First-principles data

Within HSE06, Hf2PdSb3 [P-4m2, No. 115] is found to have a volume of the conventional unit cell of 132.0 Å³ and a number of atoms in the cell of 6.
NbAsS [Immm, No. 71] was studied in HISS (remark: doubtful: it relaxed to a cell whose proportions differ from the given one's by over 8%), where its volume of the conventional unit cell (Z = 4) equals 207.0 Å³.
Within PBE, Eu2O2Br [I4/mmm, No. 139] is found to have a volume of the conventional unit cell of 218.2 Å³ and a number of atoms in the cell of 10.
Within PBE, HoWB4 [Cmmm, No. 65] is found to have a volume of the conventional unit cell (24 atoms) of 253.4 Å³ and a volume per atom of 10.56 Å³.